crystal  symmetry  system  method  result
rorisite (CaFCl)  P4/nmm  at 6 GPa  r2SCAN0  calculated bandgap 8.19 eV
Cs3Na2Cl5  No. 123  -  r2SCAN+rVV10  volume 34.5 Å^3/atom